DFT results

Mn2GaGe (space group I4mm) by r2SCAN meta-GGA -> ρλ along the worst axis 148 ×10⁻¹⁶ Ω m², spin polarization of the current 10 %
half-Heusler NiMgSb (space group #216) by r2SCAN meta-GGA -> enthalpy of formation -0.4 eV atom⁻¹
PdCa3Si3 (space group #12) by r2SCAN meta-GGA -> unscreened Drude plasma energy 2.73 eV, smallest eigenvalue of the unscreened plasma frequency tensor 1.85 eV, lowest-energy plasmon 13.97 eV, opaque-surface solar absorptance α_sol 56 %, T_lum (film thickness 10 nm) 33 %, spectral width of the hyperbolic regime 0.00 eV
C26H36N2O4 (space group #2) by r2SCAN+rVV10 -> mean Bader charge on carbon atoms 0.20 e, mean Bader charge on hydrogen atoms 0.06 e, mean Bader charge on oxygen atoms -1.18 e, mean Bader charge on nitrogen atoms -1.29 e
LaGa0.75Sc0.25O3/PbHf0.5Ti0.5O3 heterojunction, strained to LaGa0.75Sc0.25O3 (001) by a dielectric-dependent hybrid with spin–orbit coupling (remark: this method failed a lab check: barrier for electrons) -> band offset CBM(PbHf0.5Ti0.5O3) − CBM(LaGa0.75Sc0.25O3) -2.277 eV
orthorhombic AgCsCl2, self-trapped hole (STH) by r2SCAN+rVV10 -> polaron stabilization energy 0.44 eV, energy level above the valence band maximum 1.20 eV, lattice deformation energy 0.76 eV, hopping barrier 0.17 eV
Na2C12(BH4) (space group #156) by r2SCAN+rVV10 -> K0 114 GPa
IrLa2CaO6 (space group #14) by r2SCAN meta-GGA -> absolute value of eQV_zz/h at the lanthanum nucleus 56.4 MHz, highest nuclear quadrupole resonance frequency of lanthanum 12.0 MHz
CoNi3Cu2Sn2 (space group Fmmm), at 3 GPa by DFT (PBEsol) -> lowest Γ-point phonon frequency excluding acoustic modes (imaginary reported as negative) 76.03 cm-1
In2CdSiO6 (space group #146) by r2SCAN+D4 -> volume 11 Å3/atom
Ba2OTe (space group #129) by HSE06 hybrid DFT -> optical permittivity ε_opt 4.76, optical refractive index 2.18, refractive index anisotropy (Δn) 0.073, normal-incidence reflectivity from ε∞ 0.138, electronic part of the polarisability (αel) 16.8 Å³ per formula unit
ZnSrBaP2 (space group #36), holes by HSE06 with spin–orbit coupling -> Seebeck coefficient α for a doping density of 1e+18/cm³ at room temperature 418 uV/K, Seebeck coefficient α for a doping density of 1e+19/cm³ at room temperature 232 uV/K, Seebeck coefficient α for a doping density of 1e+20/cm³ at room temperature 118 uV/K, Seebeck coefficient α for a doping density of 1e+21/cm³ at room temperature 46 uV/K
LiFeH2P2O6 (space group #122) by r2SCAN+U -> energy above the ground-state hull 43 meV per atom, density 2.64 g/cc
InMg3Sr4 (space group #123) by r2SCAN meta-GGA -> mean Bader charge on strontium atoms 1.18 e, mean Bader charge on magnesium atoms -1.05 e, mean Bader charge on indium atoms -1.55 e
rhombohedral ZrPbO3 (space group #161) by r2SCAN meta-GGA -> enthalpy of formation -2.7 eV atom⁻¹
Sr5OSe4 (space group #79) by r2SCAN+rVV10 -> rms vibrational amplitude of strontium along a single axis at T = 298 K 0.106 Å, rms vibrational amplitude of oxygen along a single axis at T = 298 K 0.132 Å, rms vibrational amplitude of selenium along a single axis at T = 298 K 0.096 Å